Ti₃Nd₂BaO₁₀ (space group P2₁/m, #11) / PBE0 (remark: it relaxed far from the starting structure) / unit-cell volume: 836.5 Å³ / number of formula units Z: 4
Rb5LiSb2 (space group P63/mmc) / r²SCAN+rVV10 / unit cell volume: 715.4 Å³ / number of atoms in the cell: 16
BST50 (BaSrTi₂O₆) (space group Imm2, #44) / revPBE / volume of the conventional unit cell: 266.2 Å³ / number of atoms in the cell: 20
Pt₄Si (space group I4/mcm, #140) / r2SCAN meta-GGA / cell volume (40 atoms): 609.6 Å³